DFT results

orthorhombic Ge2 Ni1 Pd1 (Pmn2$_{1}$); SevenNet-0 (machine-learned potential); unit cell volume (Z = 2) 120.5 Å³
Pt2Te2Se (R-3m); r²SCAN; unit cell volume (hexagonal axes) 726.3 Å³; number of formula units Z 6; volume per atom 24.21 Å³
orthorhombic O10 Sr4 Zr3 (Pbca); r²SCAN; volume of the unit cell 988.0 Å³; number of formula units Z 4
triclinic As1 Ge1 Sb1 Se5 (P$\bar{1}$); r²SCAN+rVV10; cell volume 431.0 Å³; number of formula units Z 2; volume per atom 26.94 Å³
tetragonal Ag2 Br1 I1 (P4/mmm); r²SCAN+rVV10; volume of the unit cell 103.3 Å³; number of formula units Z 1
orthorhombic H5 La1 Mg1 (Cmcm); r²SCAN; volume of the conventional unit cell (Z = 4) 276.4 Å³
monoclinic Pa2 Pu1 Rb2 Te6 (C2/m); r²SCAN+rVV10; cell volume V 907.7 Å³; number of atoms in the cell 22
trigonal Ga3 S1 Se2 (P3m1); r²SCAN+D3(BJ); volume of the unit cell 280.9 Å³; number of formula units Z 2
triclinic O32 Sb12 Ta3 V1 (P1); r²SCAN; conventional cell volume 633.1 Å³; number of atoms in the cell 48
Nb8Ru3IrCo12 (R-3m); SevenNet-l3i5 (machine-learned potential); volume of the unit cell (hexagonal axes) 976.5 Å³; number of formula units Z 3
trigonal As2 Mn1 Se2 (P$\bar{3}$m1); rev-vdW-DF2; unit-cell volume (5 atoms) 103.7 Å³; volume per atom 20.74 Å³
R-Nb2O5 (C2/m); GGA-PBEsol; volume of the conventional unit cell 194.6 Å³; number of formula units Z 2
rhombohedral Cl8 Mg1 Pb3 (R$\bar{3}$m); r²SCAN+rVV10; unit cell volume (hexagonal axes) 1034 Å³; number of atoms in the cell 36; volume per atom 28.73 Å³
cubic wolfram (Im$\bar{3}$m); PW91; unit cell volume 32.48 Å³; number of atoms in the cell 2
tetragonal NbRu; r²SCAN; unit cell volume (Z = 1) 31.62 Å³
rhombohedral C2 Hf1 Ta1 (R$\bar{3}$m); GGA-PBE; unit-cell volume (hexagonal axes) 141.7 Å³; number of formula units Z 3; volume per atom 11.81 Å³